DFT results

1. tetragonal Zn2MgAl2 (I4/mmm): DFT (r2SCAN) volume of the unit cell 175.2 Å³, number of atoms in the cell 10
2. monoclinic Ta2Nb4MoW5 (Cm): DFT (r2SCAN) volume of the unit cell 401.8 Å³, number of formula units Z 2
3. orthorhombic ScGeF7 (Imma): r²SCAN+rVV10 volume of the unit cell 500.8 Å³, number of atoms in the cell 36
4. hexagonal tantalum(III) nitride (TaN) (P63mc): DFT (PBE) volume of the unit cell (Z = 2) 52.52 Å³
5. monoclinic Ga4AlBP6 (Cm): DFT (PBEsol) volume of the unit cell 445.7 Å³, number of formula units Z 2, volume per atom 18.57 Å³
6. triclinic Sb2AsP9 (P1): rVV10 volume of the unit cell 269.1 Å³, number of atoms in the cell 12
7. Na2WS4 (Fd-3m): PET-MAD-S 1.6 (machine-learned potential) volume of the unit cell (56 atoms) 1353 Å³
8. Cu3Ag2Sn (Amm2): PET-OMAD-S (machine-learned potential) volume of the unit cell (Z = 2) 178.4 Å³, volume per atom 14.87 Å³
9. monoclinic Ce4OsIr (C2/c): r²SCAN+rVV10 volume of the unit cell 590.2 Å³, number of atoms in the cell 24
10. monoclinic CsMn4O8 (C2/m): r²SCAN+U volume of the unit cell 421.5 Å³, number of atoms in the cell 26
11. tetragonal ScPd6Tl (P4/mmm): DFT (r2SCAN) volume of the unit cell 129.2 Å³, number of formula units Z 1, volume per atom 16.15 Å³
12. Ga3Al3Sb2PAs3 (Cm): hybrid DFT (HSE06) volume of the unit cell (Z = 2) 583.3 Å³, volume per atom 24.30 Å³